At the r2SCAN meta-GGA level, Ir₃NiHf₂Si₄ (P4̄m2, No. 115) shows a mean Bader basin volume (Hf) of 13.5 Å³, a mean Bader basin volume (Ni) of 11.8 Å³, a mean Bader basin volume (Ir) of 23.7 Å³ and a mean Bader basin volume (Si) of 10.2 Å³. According to r2SCAN meta-GGA, La₃OS₂ (P3̄m1, No. 164) has a mean Bader basin volume (La) of 22.2 Å³, a mean Bader basin volume (O) of 14.5 Å³ and a mean Bader basin volume (S) of 26.8 Å³. At the r2SCAN meta-GGA level, BaLa2Sc2O7 (P42/mnm) shows a mean Bader basin volume (Ba) of 22.7 Å³, a mean Bader basin volume (La) of 18.7 Å³, a mean Bader basin volume (Sc) of 8.2 Å³ and a mean Bader basin volume (O) of 14.1 Å³. According to r2SCAN meta-GGA, Al₂AuSc (Cmcm, No. 63) has a mean Bader basin volume (Sc) of 12.1 Å³, a mean Bader basin volume (Au) of 32.9 Å³ and a mean Bader basin volume (Al) of 13.6 Å³. At the r²SCAN+rVV10 level, RaAs₃ (C2/m, No. 12) shows a mean Bader basin volume (Ra) of 31.2 Å³ and a mean Bader basin volume (As) of 28.3 Å³. According to r2SCAN meta-GGA, Au₂EuGe₂ (I4/mmm, No. 139) has a mean Bader basin volume (Eu) of 20.1 Å³, a mean Bader basin volume (Au) of 23.1 Å³ and a mean Bader basin volume (Ge) of 18.9 Å³. According to r2SCAN meta-GGA, Zr₂GeSb (R3̄m, No. 166) has a mean Bader basin volume (Zr) of 15.6 Å³, a mean Bader basin volume (Ge) of 26.9 Å³ and a mean Bader basin volume (Sb) of 32.6 Å³. According to r²SCAN+U, Fe₂BiYO₆ (R3, No. 146) has a mean Bader basin volume (Y) of 12.8 Å³, a mean Bader basin volume (Bi) of 17.0 Å³, a mean Bader basin volume (Fe) of 7.6 Å³ and a mean Bader basin volume (O) of 12.6 Å³. According to r2SCAN meta-GGA, Sn₆Au₂Pt (P3̄1m, No. 162) has a mean Bader basin volume (Pt) of 27.4 Å³, a mean Bader basin volume (Au) of 26.0 Å³ and a mean Bader basin volume (Sn) of 24.6 Å³. At the r2SCAN meta-GGA level, SnPd₁₄Sb (P4/mmm, No. 123) shows a mean Bader basin volume (Pd) of 15.5 Å³, a mean Bader basin volume (Sn) of 14.9 Å³ and a mean Bader basin volume (Sb) of 16.3 Å³. At the r2SCAN meta-GGA level, SrCPH₆I₃ (Pm, No. 6) shows a mean Bader basin volume (Sr) of 20.6 Å³, a mean Bader basin volume (C) of 14.5 Å³, a mean Bader basin volume (P) of 8.9 Å³, a mean Bader basin volume (H) of 8.7 Å³ and a mean Bader basin volume (I) of 58.1 Å³. At the r2SCAN meta-GGA level, Bi₂Pd₇SbAs₂ (I4/mmm, No. 139) shows a mean Bader basin volume (Pd) of 18.2 Å³, a mean Bader basin volume (Bi) of 26.6 Å³, a mean Bader basin volume (Sb) of 17.6 Å³ and a mean Bader basin volume (As) of 20.8 Å³. At the r2SCAN meta-GGA level, Pr2Co2SiC (Immm) shows a mean Bader basin volume (Pr) of 21.3 Å³, a mean Bader basin volume (Co) of 16.0 Å³, a mean Bader basin volume (Si) of 20.9 Å³ and a mean Bader basin volume (C) of 12.8 Å³. According to r2SCAN meta-GGA, yttrium sulfide (P2₁/m, No. 11) has a mean Bader basin volume (Y) of 14.5 Å³ and a mean Bader basin volume (S) of 29.1 Å³. According to r²SCAN+rVV10, BiNbF10 (P-1) has a mean Bader basin volume (Bi) of 11.7 Å³, a mean Bader basin volume (Nb) of 8.8 Å³ and a mean Bader basin volume (F) of 14.7 Å³. At the r²SCAN+rVV10 level, AgTeCl₅ (Cc, No. 9) shows a mean Bader basin volume (Ag) of 21.7 Å³, a mean Bader basin volume (Te) of 20.8 Å³ and a mean Bader basin volume (Cl) of 30.3 Å³. At the r2SCAN meta-GGA level, Y4ScMg (P4/mmm) shows a mean Bader basin volume (Y) of 27.9 Å³, a mean Bader basin volume (Sc) of 34.6 Å³ and a mean Bader basin volume (Mg) of 32.1 Å³. At the r²SCAN+rVV10 level, C16H19FO (P21) shows a mean Bader basin volume (C) of 8.9 Å³, a mean Bader basin volume (H) of 6.6 Å³, a mean Bader basin volume (O) of 18.6 Å³ and a mean Bader basin volume (F) of 15.0 Å³. At the r2SCAN meta-GGA level, Cu₅La₄As₈ (Amm2, No. 38) shows a mean Bader basin volume (La) of 21.2 Å³, a mean Bader basin volume (Cu) of 13.4 Å³ and a mean Bader basin volume (As) of 23.8 Å³. At the r2SCAN meta-GGA level, PtLa₂CaO₆ (P2₁/c, No. 14) shows a mean Bader basin volume (Ca) of 10.7 Å³, a mean Bader basin volume (La) of 18.4 Å³, a mean Bader basin volume (Pt) of 12.3 Å³ and a mean Bader basin volume (O) of 13.0 Å³. According to r2SCAN meta-GGA, Ba(NH2)2 (I41/amd) has a mean Bader basin volume (Ba) of 27.5 Å³, a mean Bader basin volume (N) of 21.4 Å³ and a mean Bader basin volume (H) of 6.5 Å³. According to r²SCAN+U, NbTiBa₂O₆ (Fm3̄m, No. 225) has a mean Bader basin volume (Ba) of 20.8 Å³, a mean Bader basin volume (Ti) of 7.4 Å³, a mean Bader basin volume (Nb) of 9.4 Å³ and a mean Bader basin volume (O) of 12.4 Å³. At the r²SCAN+U level, Pu₇SeBr₁₂ (R3̄, No. 148) shows a mean Bader basin volume (Pu) of 24.4 Å³, a mean Bader basin volume (Se) of 31.4 Å³ and a mean Bader basin volume (Br) of 40.5 Å³. According to r2SCAN meta-GGA, Pt₇Sc₄Si₂ (Pbam, No. 55) has a mean Bader basin volume (Sc) of 10.0 Å³, a mean Bader basin volume (Pt) of 21.5 Å³ and a mean Bader basin volume (Si) of 10.0 Å³. At the r2SCAN meta-GGA level, AgCrTiS4 (I212121) shows a mean Bader basin volume (Ag) of 20.7 Å³, a mean Bader basin volume (Cr) of 10.0 Å³, a mean Bader basin volume (Ti) of 9.1 Å³ and a mean Bader basin volume (S) of 23.7 Å³. According to r2SCAN meta-GGA, MnCe₂BaS₅ (I4/mcm, No. 140) has a mean Bader basin volume (Ba) of 26.5 Å³, a mean Bader basin volume (Ce) of 19.7 Å³, a mean Bader basin volume (Mn) of 12.8 Å³ and a mean Bader basin volume (S) of 27.6 Å³. At the r2SCAN meta-GGA level, CrRb₆F₁₂ (P1̄, No. 2) shows a mean Bader basin volume (Rb) of 26.6 Å³, a mean Bader basin volume (Cr) of 6.4 Å³ and a mean Bader basin volume (F) of 17.1 Å³. At the r2SCAN meta-GGA level, TlGd(PO4)2 (I-4m2) shows a mean Bader basin volume (Tl) of 14.2 Å³, a mean Bader basin volume (Gd) of 13.5 Å³, a mean Bader basin volume (P) of 2.8 Å³ and a mean Bader basin volume (O) of 14.2 Å³. At the r2SCAN meta-GGA level, GaScLa (Cmcm, No. 63) shows a mean Bader basin volume (La) of 28.6 Å³, a mean Bader basin volume (Sc) of 17.5 Å³ and a mean Bader basin volume (Ga) of 35.5 Å³. According to r2SCAN meta-GGA, Ga₂RhRuY (I4̄m2, No. 119) has a mean Bader basin volume (Y) of 15.7 Å³, a mean Bader basin volume (Ru) of 21.1 Å³, a mean Bader basin volume (Rh) of 20.6 Å³ and a mean Bader basin volume (Ga) of 15.8 Å³. At the r²SCAN+rVV10 level, SnRhS₄ (C2/m, No. 12) shows a mean Bader basin volume (Rh) of 13.7 Å³, a mean Bader basin volume (Sn) of 14.7 Å³ and a mean Bader basin volume (S) of 22.8 Å³. At the r2SCAN meta-GGA level, Ho2Cu2In (P4/mbm) shows a mean Bader basin volume (Ho) of 17.1 Å³, a mean Bader basin volume (Cu) of 20.2 Å³ and a mean Bader basin volume (In) of 28.0 Å³.